Calculated properties

trigonal Ba₂H₂Se (P3̄m1) | r²SCAN+rVV10 | electron density of states mass: 1.5 m_e | effective density of conduction states at 300 K: 4.5e+19 per cm³ | distance to the next conduction band: 2.23 eV | hole mass: 0.77 m_e | hole density of states mass: 0.76 m_e | effective density of valence states at 300 K: 1.7e+19 per cm³
rhombohedral InTl₂RbBr₆ (R3̄) | r²SCAN+rVV10 | electron density of states mass: 5.0 m_e | effective density of conduction states at 300 K: 2.8e+20 per cm³ | distance to the next conduction band: 0.96 eV | hole mass: 1.9 m_e | hole density of states mass: 2.2 m_e | effective density of valence states at 300 K: 8e+19 per cm³